DFT results

Compound, Space group, Case, Method, Remark, Result, experimental value
CrB-type NbB, -, -, r²SCAN, -, ρ 7.54 g/cm3; ΔE vs. competing phases -49 meV per atom; atomization energy per atom 7.16 eV atom⁻¹; N(E_F) 0.23 per eV per atom, density 7.5 g/cm³ (theoretical (X-ray) density)
Cs₃AsBr₆, P2₁/c, -, r²SCAN+rVV10, -, Cs 5p orbital occupancy per atom 6.0; Cs 5p-band center vs. VBM (occupied states) -7.00 eV; As 4s orbital occupancy per atom 2.0; As 4s-band center vs. VBM (occupied states) -9.22 eV; As 4p orbital occupancy per atom 2.4; Br 4p orbital occupancy per atom 5.5, -
SnGeSi₄, I4̄m2, -, r²SCAN, -, lowest optical phonon frequency at Γ (imaginary shown as negative) 82.22 cm⁻¹; orientation-averaged phonon thermal conductivity at 300 K 42.23 W m-1 K-1; κ_lat ⊥ c at 300 K 48.97 W m-1 K-1; isotropic average of the lattice thermal conductivity tensor at 300 K in the absence of isotopic disorder 48.46 W m-1 K-1, -
CuP₄Se₃Cl, P2₁/c, -, r²SCAN+rVV10, -, shear modulus 7.1 GPa; Young's modulus E 18.5 GPa; Poisson's ratio σ 0.31; ρ 3.53 g/cm3; hydrostatic bulk modulus 16.3 GPa; universal anisotropy index A^U 6.1, -
Ca₂AgAu₄Zn₃, P4̄m2, -, r²SCAN, -, calculated electronic band gap 0.0 eV, -
Ba₃NF₃, P2₁/m, -, r²SCAN + spin-orbit coupling, "The undoped crystal's own electrons and holes change the coefficient by 10 μV/K or more up to 10¹⁸ per cm³ at 900 K, and the second set's often at heavier doping and lower temperature too. Those values hang on the gap, and on giving electrons and holes the same relaxation time. r2SCAN usually makes a gap too narrow. HSE06 gives these bands a gap of 2.27 eV", Seebeck coefficient at zero doping and 900 K with 1/τ(E) ∝ DOS(E) -870 μV/K, -
KCdBiCl₆, P312, "neutral Cl self-interstitial (Clᵢ), relative to the pure elements, supercell of 27 atoms", GGA-PBEsol, -, formation energy E_f 0.8 eV, -
Y₂BiWO₈, Cmmm, -, r²SCAN, -, average partial charge on yttrium by Bader partitioning 2.28 e; average partial charge on bismuth by Bader partitioning 2.26 e; average partial charge on tungsten by Bader partitioning 3.15 e; average partial charge on oxygen by Bader partitioning -1.25 e, -
TaMo2B2, P4/mbm, "neutral B vacancy, B-rich", r²SCAN, -, formation energy E_f 1.2 eV, -
(101) Cu₂MnAlSe₄ surface, I4̄, a half layer of Cu termination above Se and Mn, r²SCAN, -, work function 5.5 eV, -
CaScAlSiO₆, P2₁/c, temperature: 600 K, r²SCAN, -, "lattice thermal conductivity along the a axis 3.9 W m-1 K-1; lattice contribution to the b-axis thermal conductivity 2.9 W m-1 K-1; κ_L,c 3.0 W m-1 K-1", -
amorphous 23.6In₂O₃–40.5SiO₂–24.3SnO₂–11.5Ga₂O₃ (mol%), -, -, r²SCAN with HSE06's shift, a learned potential made the glass, calculated optical gap E_opt from Tauc extrapolation 3.237 eV; refractive index at 633 nm 1.847, -
Ti2Ni2GaSb, I-42d, -, r²SCAN, signs depend on the cell's orientation, piezoelectric modulus d14 4.7 pC/N; piezoelectric modulus d36 5.3 pC/N, -
HfB₂O₅, P3₁, -, r²SCAN, -, formation energy -3.0 eV atom⁻¹, -
K3Cu(CN)4, R3c, -, r²SCAN, -, phonon free energy F_ph(50 K) 76 meV per atom; phonon free energy F_ph(100 K) 73 meV per atom; phonon free energy F_ph(200 K) 56 meV per atom; phonon free energy F_ph(298 K) 30 meV per atom; phonon free energy F_ph(600 K) -86 meV per atom; phonon free energy F_ph(1000 K) -293 meV per atom, -
TiMoN2, P63/mmc, -, HSE, -, calculated electronic band gap 0.0 eV, -
LuNbO₄, P2/c, -, r²SCAN, without LO-TO splitting, highest-frequency Γ mode without LO–TO splitting 807 cm⁻¹, -
Al₅PAs₂Sb₂, Imm2, -, r²SCAN, -, orientationally averaged effective hole mass (harmonic average) 0.352 mₑ, -
VS, Pmmn, -, r²SCAN, -, largest atom-resolved magnetic moment 2.34 μB; magnetic polarization J 0.00 T; E(lowest non-FM order) − E(FM) -242 meV per magnetic atom, -
Bi₂MgZrO₆, R3, -, r²SCAN, -, ω_max 686 cm⁻¹; maximum ω_LO(Γ) 686 cm⁻¹; arithmetic mean of the phonon frequencies 300 cm⁻¹; Debye characteristic temperature from the first moment of the phonon spectrum 576 K; largest frequency gap in the phonon band structure 38 cm⁻¹; phonon zero-point energy E_ZP 55.9 meV per atom, -
alpha-La₂S₃, -, -, r²SCAN+rVV10, -, energy separation ΔE to the next valence band 0.00 eV, -
NaIrSe2, P-3m1, -, GGA-PBEsol, -, CBM effective mass 0.28 mₑ, -
ZrCu6Ga6, Immm, -, r²SCAN, -, spectral position of the reflectivity minimum 480 nm; minimum reflectance of the dip 54 %, -
Al₁₁O₁₅N, P1, N self-interstitial (Nᵢ), HSE, further charges may be stable, acceptor ionization energy (0/1-) 3.36 eV; transition level ε(0/1-) measured down from the CBM 2.59 eV, -
(110) CdSiN₂ surface, Pna2₁, "CdN termination above Cd, from the bulk band edges", HSE, -, surface ionisation energy 5.4 eV, -
scheelite LuVO₄, -, temperature: 600 K, r²SCAN, -, size of cubic forces relative to harmonic forces in per cent for classical thermal motion 20; 4ph percentage of the scattering rate of heat-carrying modes 6; coherence contribution to lattice thermal conductivity in percent 17, -
V₂RuGa, F4̄3m, -, r²SCAN, -, magnetic polarization J 0.58 T; spin polarization at E_F -27 %, -
ScZrAs₂, I4₁/amd, -, r²SCAN, -, bulk modulus K 110 GPa, -
Ca₀.₀₂₂Zn₀.₉₇₈Se, F4̄3m, chemically disordered alloy, HSE, -, calculated band gap with SOC 2.31 eV; calculated band gap bowing parameter 1.26 eV, -
Pr₃ErO₆, Ia3̄, "neutral O vacancy (V_O), under oxygen-rich conditions", r²SCAN, -, formation energy E_f 6.5 eV, -
MgScTe₂, Pmma, -, r²SCAN, -, ρ 5.14 g/cm3; ΔE vs. competing phases 75 meV per atom; atomization energy per atom 3.71 eV atom⁻¹; N(E_F) 0.42 per eV per atom, -
(110) BaSrAgBi surface, F4̄3m, 11.5 Å slab, PET-OMat-S (machine-learned potential), -, E_surf 0.4 J m⁻², -